First-principles data

## LaPdSi [I41md], uniaxial strain ∥ [110]: +0.75%
PBEsol+DMFT results
electronic specific heat coefficient: 4.110 mJ/(mol K²)

## NbAgCu4 [F-43m]
PBEsol+DMFT results
electronic specific heat coefficient: 6.258 mJ/(mol K²)

## ZrCo5NiGe6 [Cmm2]
PBEsol+DMFT results
electronic specific heat coefficient: 42.11 mJ/(mol K²)

## Zr2VAuN [P4/mmm]
PBEsol+DMFT results
electronic specific heat coefficient: 12.795 mJ/(mol K²)

## CoAuCu4 [Pmmm]
PBEsol+DMFT results
electronic specific heat coefficient: 56.130 mJ/(mol K²)

## Ru2Ni3Al5 [Cmmm]
PBEsol+DMFT results
electronic specific heat coefficient: 15.08 mJ/(mol K²)

## PtCuO2 [R-3m]
PBEsol+DMFT results
electronic specific heat coefficient: 15.352 mJ/(mol K²)

## IrCo2Ga(110) surface [F-43m], d_slab = 6.2 Å
PBEsol+DMFT results
electronic specific heat coefficient: 56.76 mJ/(mol K²)

## VPd5 [Cmmm]
PBEsol+DMFT results
electronic specific heat coefficient: 32.064 mJ/(mol K²)

## LaCrC2 [Amm2], at 8 GPa
PBEsol+DMFT results
electronic specific heat coefficient: 14.908 mJ/(mol K²)

## Nb3Mn [Cmmm]
PBEsol+DMFT results
electronic specific heat coefficient: 15.584 mJ/(mol K²)

## Sc2RuCo3 [R-3m]
PBEsol+DMFT results
electronic specific heat coefficient: 30.120 mJ/(mol K²)

## Hf6RhPb2 [P-62m], uniaxial strain ∥ [0001]: +1%
PBEsol+DMFT results
electronic specific heat coefficient: 16.974 mJ/(mol K²)

## Ni7Mg [Fm-3m]
PBEsol+DMFT results
electronic specific heat coefficient: 105.84 mJ/(mol K²)

## cubic titanium carbide (TiC)
PBEsol+DMFT results
electronic specific heat coefficient: 0.672 mJ/(mol K²)
experimental value: Sommerfeld coefficient = 0.51 mJ/(mol K²) (B1 (NaCl type))

## ZrMnGaC [P-6m2], same cell size and shape as TiMnGaC
PBEsol+DMFT results
electronic specific heat coefficient: 10.996 mJ/(mol K²)